First-principles data

MnMgF6 (R-3), reaction: cathode_Li by the RPA on a reaction (on r2SCAN's orbitals) → average discharge voltage to a 1.5 V cutoff vs. Li metal (RPA) 3.34 V